Crystal; Symmetry; Functional; Result
CaGa2AlON3; P3m1, trigonal; r2SCAN meta-GGA; "unit-cell volume (Z = 1) 94.40 Å³; volume per atom 11.80 Å³"
CoPdBe2; P4/mmm, tetragonal; r2SCAN meta-GGA; "unit-cell volume 39.04 Å³; number of formula units Z 1; volume per atom 9.760 Å³"
Sr2PtAuAl12; I4/mmm, tetragonal; PBEsol+SOC; unit-cell volume (Z = 2) 636.6 Å³
In2GeTe6; C2/c; r2SCAN+rVV10; unit-cell volume (Z = 4) 1355 Å³
La4Ni2Rh; Fdd2, orthorhombic; r2SCAN meta-GGA; "unit-cell volume 1423 Å³; number of atoms in the cell 56; volume per atom 25.41 Å³"
Ta2TiC3; P-3m1, trigonal; DFT (PBEsol); "unit-cell volume (Z = 1) 63.69 Å³; volume per atom 10.61 Å³"
CuBeAs; P4/nmm, tetragonal; r2SCAN meta-GGA; "unit-cell volume 84.18 Å³; number of atoms in the cell 6"
LaCuSe2; R-3m; DFT (PBEsol); unit-cell volume (hexagonal axes, Z = 3) 390.8 Å³
Cs2PbF6; P-3m1, trigonal; DFT (PBE); "unit-cell volume (Z = 1) 194.3 Å³; volume per atom 21.59 Å³"
LaIrGe3; I4mm; N12; "unit-cell volume 191.9 Å³; number of formula units Z 2"
HgPbSe; P3m1, trigonal; DFT (PBEsol); "unit-cell volume 84.84 Å³; number of atoms in the cell 3; volume per atom 28.28 Å³"
EuCu2Ge2; I4/mmm, tetragonal; r2SCAN meta-GGA; "unit-cell volume 176.6 Å³; number of atoms in the cell 10"
Sr2AlBiO6; I4/m, tetragonal; r2SCAN meta-GGA; "unit-cell volume 251.3 Å³; number of formula units Z 2"
LiLa2NbO6; P21/c, monoclinic; HSE06 hybrid DFT; "unit-cell volume 257.6 Å³; number of formula units Z 2"
MoW3Ir2Ni2; Fmm2, orthorhombic; MACE-MPA-0 (machine-learned potential); "unit-cell volume 454.7 Å³; number of formula units Z 4"
α-MoCl3; C2/m; r2SCAN+rVV10; unit-cell volume (16 atoms) 370.6 Å³